orthorhombic potassium perbromate (Pnma) / DFT (r2SCAN) / zz component of the K electric-field-gradient tensor in its principal axis system -0.94 ×10²¹ V/m² / asymmetry parameter η of the K EFG tensor 0.37 / magnitude of C_Q(K) 1.37 MHz / highest zero-field quadrupole resonance frequency of the K nuclei 0.700 MHz / zz component of the Br electric-field-gradient tensor in its principal axis system 0.95 ×10²¹ V/m² / asymmetry parameter η of the Br EFG tensor 0.32
CaMg2Sn2 (P4/nmm) / DFT (r2SCAN) / zz component of the Ca electric-field-gradient tensor in its principal axis system 1.23 ×10²¹ V/m² / asymmetry parameter η of the Ca EFG tensor 0.00 / magnitude of C_Q(Ca) 1.21 MHz / highest zero-field quadrupole resonance frequency of the Ca nuclei 0.259 MHz
monoclinic Sr2PdTeO6 (C2/m) / DFT (r2SCAN) / zz component of the Sr electric-field-gradient tensor in its principal axis system -8.09 ×10²¹ V/m² / asymmetry parameter η of the Sr EFG tensor 0.57 / magnitude of C_Q(Sr) 59.7 MHz / highest zero-field quadrupole resonance frequency of the Sr nuclei 9.68 MHz / zz component of the Te electric-field-gradient tensor in its principal axis system -11.2 ×10²¹ V/m² / asymmetry parameter η of the Te EFG tensor 0.01
monoclinic ordered PoSe1.5S0.5 (C2/m) / r2SCAN+rVV10 / zz component of the S electric-field-gradient tensor in its principal axis system -2.20 ×10²¹ V/m² / asymmetry parameter η of the S EFG tensor 0.13 / magnitude of C_Q(S) 3.70 MHz / highest zero-field quadrupole resonance frequency of the S nuclei 1.86 MHz
triclinic C12H11NO6 (P-1) / r2SCAN+rVV10 / zz component of the N electric-field-gradient tensor in its principal axis system -2.54 ×10²¹ V/m² / asymmetry parameter η of the N EFG tensor 0.12 / magnitude of C_Q(N) 1.26 MHz / highest zero-field quadrupole resonance frequency of the N nuclei 0.979 MHz
orthorhombic NiPS (Pmn21) / DFT (r2SCAN) / zz component of the S electric-field-gradient tensor in its principal axis system 9.00 ×10²¹ V/m² / asymmetry parameter η of the S EFG tensor 0.74 / magnitude of C_Q(S) 15.1 MHz / highest zero-field quadrupole resonance frequency of the S nuclei 8.21 MHz
tetragonal CaRh2GaGe (I4mm) / DFT (r2SCAN) / zz component of the Ga electric-field-gradient tensor in its principal axis system 2.40 ×10²¹ V/m² / asymmetry parameter η of the Ga EFG tensor 0.00 / magnitude of C_Q(Ga) 9.94 MHz / highest zero-field quadrupole resonance frequency of the Ga nuclei 4.97 MHz / zz component of the Ge electric-field-gradient tensor in its principal axis system 3.66 ×10²¹ V/m² / asymmetry parameter η of the Ge EFG tensor 0.00
tetragonal Co2Ni (I41/amd) / DFT (r2SCAN) / zz component of the Ni electric-field-gradient tensor in its principal axis system -0.27 ×10²¹ V/m² / asymmetry parameter η of the Ni EFG tensor 0.83 / magnitude of C_Q(Ni) 1.06 MHz / highest zero-field quadrupole resonance frequency of the Ni nuclei 0.588 MHz
Pa2VF11 (C2/c) / DFT (r2SCAN) / zz component of the V electric-field-gradient tensor in its principal axis system -2.46 ×10²¹ V/m² / asymmetry parameter η of the V EFG tensor 0.13 / magnitude of C_Q(V) 3.10 MHz / highest zero-field quadrupole resonance frequency of the V nuclei 0.663 MHz
hexagonal Pd6ZnSb2 (P-62m) / DFT (r2SCAN) / zz component of the Zn electric-field-gradient tensor in its principal axis system 0.17 ×10²¹ V/m² / asymmetry parameter η of the Zn EFG tensor 0.00 / magnitude of C_Q(Zn) 0.500 MHz / highest zero-field quadrupole resonance frequency of the Zn nuclei 0.150 MHz / zz component of the Sb electric-field-gradient tensor in its principal axis system 14.8 ×10²¹ V/m² / asymmetry parameter η of the Sb EFG tensor 0.00
Lu3Ru (Pnma) / DFT (r2SCAN) / zz component of the Ru electric-field-gradient tensor in its principal axis system 5.00 ×10²¹ V/m² / asymmetry parameter η of the Ru EFG tensor 0.00 / magnitude of C_Q(Ru) 55.6 MHz / highest zero-field quadrupole resonance frequency of the Ru nuclei 16.7 MHz
YScGe2O7 (C2) / DFT (r2SCAN) / zz component of the Ge electric-field-gradient tensor in its principal axis system 6.45 ×10²¹ V/m² / asymmetry parameter η of the Ge EFG tensor 0.34 / magnitude of C_Q(Ge) 30.6 MHz / highest zero-field quadrupole resonance frequency of the Ge nuclei 5.04 MHz
orthorhombic BaPt2B (Ima2) / DFT (r2SCAN) / zz component of the Ba electric-field-gradient tensor in its principal axis system 11.6 ×10²¹ V/m² / asymmetry parameter η of the Ba EFG tensor 0.20 / magnitude of C_Q(Ba) 66.0 MHz / highest zero-field quadrupole resonance frequency of the Ba nuclei 33.2 MHz / zz component of the B electric-field-gradient tensor in its principal axis system -1.25 ×10²¹ V/m² / asymmetry parameter η of the B EFG tensor 0.19
LaIrPt (P-6m2) / DFT (r2SCAN) / zz component of the La electric-field-gradient tensor in its principal axis system -8.49 ×10²¹ V/m² / asymmetry parameter η of the La EFG tensor 0.00 / magnitude of C_Q(La) 42.3 MHz / highest zero-field quadrupole resonance frequency of the La nuclei 9.07 MHz
monoclinic Mn3FeAsP3 (Pm) / DFT (r2SCAN) / zz component of the Fe electric-field-gradient tensor in its principal axis system -4.37 ×10²¹ V/m² / asymmetry parameter η of the Fe EFG tensor 0.72 / zz component of the As electric-field-gradient tensor in its principal axis system -10.1 ×10²¹ V/m² / asymmetry parameter η of the As EFG tensor 0.31 / magnitude of C_Q(As) 76.0 MHz / highest zero-field quadrupole resonance frequency of the As nuclei 38.6 MHz
RbAg(HF2)2 (I222) / DFT (r2SCAN) / zz component of the Rb electric-field-gradient tensor in its principal axis system 3.51 ×10²¹ V/m² / asymmetry parameter η of the Rb EFG tensor 0.19 / magnitude of C_Q(Rb) 11.3 MHz / highest zero-field quadrupole resonance frequency of the Rb nuclei 5.69 MHz / zz component of the Ag electric-field-gradient tensor in its principal axis system 9.85 ×10²¹ V/m² / asymmetry parameter η of the Ag EFG tensor 0.53